DFT results

Calculations on the (111) facet of CuSn2 (Fm-3m) (14.8 Å film) with LDA (remark: doubtful) yield a density of states within about 0.2 eV of the Fermi level of 0.487 states/eV per atom. With PBEsol, we obtain for RuPt2 (P-3m1) a resistivity times mean free path, ρλ (in the basal plane) of 4.454 10⁻¹⁶ Ω m² and a resistivity times mean free path, ρλ (along c) of 6.688 10⁻¹⁶ Ω m².